Computed values

Within r²SCAN with HSE06 band edges, Se on P's site in alpha-ZnP2 (space group P43212) (site 8b at 0.01 0.02 0.37) is found to have a ZPL energy for hole capture by the 0 charge state of 1.53 eV and a ⟨ħω⟩ (h⁺ capture, initial q = 0) of 23 meV.

N on the S site in orthorhombic CdCu2GeS4 (Wyckoff position 2a (0, 0.7, 0.35)) was studied in r²SCAN with HSE06 band edges (remark: further charges may be stable), where its ZPL energy for electron capture by the 0 charge state equals 1.18 eV, its Franck–Condon shift for electron capture at charge 0 equals 0.15 eV, its avg. phonon energy (e⁻ capture at q = 0) equals 33 meV, its Huang–Rhys factor S (lower bound, electron capture, q = 0) equals 4.4, its classical barrier for nonradiative electron capture in the 0 charge state equals 1.85 eV and its vertical emission energy for radiative electron capture by the 0 state equals 1.04 eV.

Fe on the Zn site in ordered Cd0.5Zn0.5SiP2 (space group I-4, tetragonal) was studied in r²SCAN with HSE06 band edges, where its ZPL energy for hole capture by the -1 charge state equals 1.46 eV, its Franck–Condon relaxation energy on hole trapping by the -1 charge state equals 0.14 eV, its ⟨ħω⟩ (h⁺ capture, initial q = -1) equals 34 meV, its HR factor S, lower limit (h⁺ capture, charge state -1) equals 4.1, its classical NMP hole-capture barrier (initial charge state -1) equals 3.04 eV and its peak photon energy emitted if hole capture by the -1 charge state is radiative equals 1.31 eV.

F on the O site in ε-MoO3 (reduced coordinates (0.6, 0.25, 0.18), position 2e) was studied in HSE06, where its ZPL energy for hole capture by the 0 charge state equals 2.37 eV, its Franck–Condon relaxation energy on hole trapping by the 0 charge state equals 0.61 eV, its ⟨ħω⟩ (h⁺ capture, initial q = 0) equals 92 meV, its HR factor S, lower limit (h⁺ capture, charge state 0) equals 6.7, its classical NMP hole-capture barrier (initial charge state 0) equals 1.26 eV and its peak photon energy emitted if hole capture by the 0 charge state is radiative equals 1.76 eV.

O on the P site in ordered Ga0.75Al0.25P (space group P-43m, cubic) was studied in r²SCAN with HSE06 band edges, where its ZPL energy for hole capture by the 0 charge state equals 1.25 eV and its peak photon energy emitted if hole capture by the 0 charge state is radiative equals 0.92 eV.

Within r²SCAN+rVV10 with HSE06 band edges, Sn vacancy in MgHgSn2P4 (space group I-4) (site 2d at 0 0.5 0.75) is found to have a ZPL energy for electron capture by the +1 charge state of 1.04 eV, a Franck–Condon shift for electron capture at charge +1 of 0.17 eV, an avg. phonon energy (e⁻ capture at q = +1) of 34 meV, a Huang–Rhys factor S (lower bound, electron capture, q = +1) of 4.9, a classical barrier for nonradiative electron capture in the +1 charge state of 1.14 eV and a vertical emission energy for radiative electron capture by the +1 state of 0.87 eV.

Nb on the W site in Li4O5W (space group P-1, triclinic) was studied in r²SCAN with HSE06 band edges, where its ZPL energy for electron capture by the 0 charge state equals 3.61 eV, its Franck–Condon shift for electron capture at charge 0 equals 1.47 eV, its avg. phonon energy (e⁻ capture at q = 0) equals 61 meV, its Huang–Rhys factor S (lower bound, electron capture, q = 0) equals 24.2, its classical barrier for nonradiative electron capture in the 0 charge state equals 0.78 eV and its vertical emission energy for radiative electron capture by the 0 state equals 2.14 eV.

Within r²SCAN with HSE06 band edges, Cl on O's site in GaAl7O12 (space group R-3) (site 18f at 0.0 0.16 0.25) is found to have a ZPL energy for hole capture by the 0 charge state of 5.82 eV, a Franck–Condon relaxation energy on hole trapping by the 0 charge state of 1.73 eV, a ⟨ħω⟩ (h⁺ capture, initial q = 0) of 72 meV, a HR factor S, lower limit (h⁺ capture, charge state 0) of 24.1, a classical NMP hole-capture barrier (initial charge state 0) of 2.43 eV and a peak photon energy emitted if hole capture by the 0 charge state is radiative of 4.10 eV.

Within r²SCAN with HSE06 band edges, Ce on the Y site in PS4Y (space group I41/acd, tetragonal) (on the 8b lattice site at 0, 0.25, 0.12) is found to have a ZPL energy for electron capture by the +1 charge state of 2.28 eV, a Franck–Condon shift for electron capture at charge +1 of 0.29 eV, an avg. phonon energy (e⁻ capture at q = +1) of 56 meV, a Huang–Rhys factor S (lower bound, electron capture, q = +1) of 5.2, a classical barrier for nonradiative electron capture in the +1 charge state of 3.33 eV and a vertical emission energy for radiative electron capture by the +1 state of 1.98 eV.

As on the S site in P2S6SbTl (space group P21, monoclinic) (Wyckoff position 2a (0.17, 0.41, 0.52)) was studied in r²SCAN+rVV10 with HSE06 band edges, where its ZPL energy for hole capture by the -2 charge state equals 2.26 eV, its Franck–Condon relaxation energy on hole trapping by the -2 charge state equals 0.62 eV, its ⟨ħω⟩ (h⁺ capture, initial q = -2) equals 16 meV, its HR factor S, lower limit (h⁺ capture, charge state -2) equals 39.0, its classical NMP hole-capture barrier (initial charge state -2) equals 1.09 eV and its peak photon energy emitted if hole capture by the -2 charge state is radiative equals 1.64 eV.

N on O's site in BaAs2O6 (space group C2/c) (site 8f at 0.18 0.38 0.04) was studied in r²SCAN with HSE06 band edges, where its ZPL energy for electron capture by the 0 charge state equals 2.75 eV, its Franck–Condon shift for electron capture at charge 0 equals 1.29 eV, its avg. phonon energy (e⁻ capture at q = 0) equals 61 meV, its Huang–Rhys factor S (lower bound, electron capture, q = 0) equals 21.0, its classical barrier for nonradiative electron capture in the 0 charge state equals 0.41 eV and its vertical emission energy for radiative electron capture by the 0 state equals 1.46 eV.

Se on Zn's site in Zn2SeS (space group P3m1) (site 1b at 1/3 2/3 0.48) was studied in r²SCAN with HSE06 band edges (remark: further charges may be stable), where its ZPL energy for hole capture by the -2 charge state equals 1.62 eV, its Franck–Condon relaxation energy on hole trapping by the -2 charge state equals 0.35 eV, its ⟨ħω⟩ (h⁺ capture, initial q = -2) equals 20 meV, its classical NMP hole-capture barrier (initial charge state -2) equals 1.14 eV, its peak photon energy emitted if hole capture by the -2 charge state is radiative equals 1.27 eV and its emission FWHM at 300 K for hole capture in charge state -2 equals 0.33 eV.